Computed values

formula	symmetry	functional	result
Ca₂CuAg	Amm2	DFT (r2SCAN)	elastic constant (C44) 20.7 GPa; elastic constant (C55) 23.6 GPa; elastic constant (C66) 21.7 GPa
Mg₂Au₈Al	Immm	DFT (r2SCAN)	elastic constant (C11) 170 GPa; elastic constant (C12) 97.1 GPa; elastic constant (C13) 91.4 GPa; elastic constant (C22) 141 GPa; elastic constant (C23) 116 GPa; elastic constant (C33) 146 GPa
La₆N₃SeS₂	C2/m	DFT (r2SCAN)	elastic constant (C46) -13.4 GPa
C₁₃H₁₀ClNO₃S	P-1	r2SCAN+rVV10	elastic constant (C24) 0.6 GPa; elastic constant (C25) -1.5 GPa; elastic constant (C26) 0.2 GPa; elastic constant (C34) -3.0 GPa; elastic constant (C35) -0.1 GPa; elastic constant (C36) -0.7 GPa
ScMg₂Sn	P4/mmm	DFT (r2SCAN)	elastic constant (C11) 114 GPa; elastic constant (C12) 49.5 GPa; elastic constant (C13) 27.9 GPa; elastic constant (C33) 112 GPa; elastic constant (C44) 53.0 GPa; elastic constant (C66) 55.2 GPa
Ag2AuGa	P4/mmm	DFT (r2SCAN)	elastic constant (C11) 124 GPa; elastic constant (C12) 118 GPa; elastic constant (C13) 90.1 GPa; elastic constant (C33) 129 GPa; elastic constant (C44) 27.9 GPa; elastic constant (C66) 43.3 GPa
SrCa2Mg3	P4/mmm	DFT (r2SCAN)	elastic constant (C11) 30.6 GPa; elastic constant (C12) 21.6 GPa; elastic constant (C13) 20.5 GPa; elastic constant (C33) 32.6 GPa; elastic constant (C44) 25.0 GPa; elastic constant (C66) 26.0 GPa
Mn₃In₂F₈	C2/m	r2SCAN+U+rVV10	elastic constant (C46) -3.1 GPa